{"compound": "HoHg(110) [Pm-3m] on top of InSe(0001) [P-6m2]", "method": "r2SCAN+rVV10", "remark": "this method failed a lab check: work of separation", "work of separation [J/m²]": 1.44}
{"compound": "NiAl(110) [Pm-3m] on top of ScB2(10-11) [P6/mmm], lattice match 4", "method": "r2SCAN+rVV10", "work of separation [J/m²]": 3.07, "shortest distance across [Å]": 2.04, "contact potential [eV]": 1.09}
{"compound": "P63/mmc Tc(0001) on Fd-3m PrPt2(111)", "method": "r2SCAN+rVV10", "work of separation [J/m²]": 3.32, "shortest distance across [Å]": 2.69, "contact potential [eV]": 0.76}
{"compound": "Ag(100) [Fm-3m] on top of PbO(100) [Pbcm]", "method": "r2SCAN+rVV10", "remark": "this method failed a lab check: work of separation", "work of separation [J/m²]": 0.668}
{"compound": "AgAlSe2(110) [I-42d] on top of CaF2(111) [Fm-3m]", "method": "r2SCAN+rVV10", "work of separation [J/m²]": 0.620, "shortest distance across [Å]": 1.72, "interface dipole [eV]": 1.16}
{"compound": "Al2O3(0001) [R-3c] on top of AlAs(110) [F-43m], lattice match 2", "method": "r2SCAN+rVV10", "work of separation [J/m²]": 1.09, "shortest distance across [Å]": 1.71, "interface dipole [eV]": -1.19}
{"compound": "Cs(111) [Im-3m] on top of Zr(0001) [P63/mmc]", "method": "r2SCAN+rVV10", "work of separation [J/m²]": 0.874, "shortest distance across [Å]": 3.61, "contact potential [eV]": -2.36}
{"compound": "Ti(0001) [P63/mmc] on top of ZrCoBi(110) [F-43m]", "method": "r2SCAN+rVV10", "remark": "this method failed a lab check: work of separation", "work of separation [J/m²]": 3.47}
{"compound": "Ag2BaSnSe4(001) [I222] on top of CaWO4(001) [I41/a]", "method": "r2SCAN+rVV10", "work of separation [J/m²]": 0.505, "shortest distance across [Å]": 2.62, "interface dipole [eV]": 0.102}
{"compound": "CoAl2O4(100) [Fd-3m] on top of SrBi2Ta2O9(100) [Cmc21]", "method": "r2SCAN+rVV10", "work of separation [J/m²]": 3.63, "shortest distance across [Å]": 1.89, "interface dipole [eV]": 1.09}
{"compound": "Co2Si(100) [Pnma] on top of TiSi2(010) [Cmcm]", "method": "r2SCAN+rVV10", "work of separation [J/m²]": 5.68, "shortest distance across [Å]": 2.11, "contact potential [eV]": -1.22}
{"compound": "Os(0001) on TiN(001) (rock salt structure)", "method": "r2SCAN+rVV10", "work of separation [J/m²]": 2.74, "work of adhesion (at most twice the metal's surface energy) [J/m²]": 2.74, "contact angle [degrees]": 104, "spacing [Å]": 2.28}
{"compound": "P63/mmc Zr2InN(0001) on Pnnm InS(010)", "method": "r2SCAN+rVV10", "remark": "this method failed a lab check: work of separation", "work of separation [J/m²]": 3.79}
{"compound": "Cu(111) [Fm-3m] on top of LiNbO3(11-20) [R3c]", "method": "r2SCAN+rVV10", "remark": "this method failed a lab check: work of separation", "work of separation [J/m²]": 0.926}
{"compound": "BiO2(11-1) [C2/c] on top of CaO2(001) [I4/mmm]", "method": "r2SCAN+rVV10", "work of separation [J/m²]": 0.561, "shortest distance across [Å]": 2.31, "interface dipole [eV]": -0.401}
{"compound": "PbSe(110) [Fm-3m] on top of LaAlO3(110) [Pm-3m]", "method": "r2SCAN+rVV10", "work of separation [J/m²]": 0.58, "shortest distance across [Å]": 2.43, "interface dipole [eV]": -0.18}